Calculated properties

compound & space group & functional & result \\
\hline
orthorhombic Al2AsP & Ima2, #46 & RPBE & unit cell volume (32 atoms) 725.3 Å³; volume per atom 22.67 Å³ \\
Sm3Co6Sn5 & Immm & GGA-PBEsol & unit cell volume 504.6 Å³; number of formula units Z 2 \\